Calculated properties

r²SCAN+rVV10 predicts that RbBiMgSe3 (space group P21/m) has a distance between the nearest magnesium and selenium atoms of 2.55 Å, a distance between the nearest bismuth and selenium atoms of 2.75 Å and a distance between the nearest rubidium and selenium atoms of 3.45 Å.

r²SCAN gives tetragonal Mo₇Ta (space group P4/mmm, #123) a minimum Mo–Mo interatomic distance of 2.73 Å and a distance between the nearest tantalum and molybdenum atoms of 2.75 Å.

r²SCAN+rVV10 gives La5AsSe4 (space group I4/mmm) a distance between the nearest lanthanum and arsenic atoms of 3.02 Å and a distance between the nearest lanthanum and selenium atoms of 3.03 Å.

r²SCAN gives orthorhombic SnCuAsS₄ (space group Imma, #74) a distance between the nearest copper and sulfur atoms of 2.28 Å, a distance between the nearest tin and sulfur atoms of 2.56 Å and a distance between the nearest arsenic and sulfur atoms of 2.58 Å.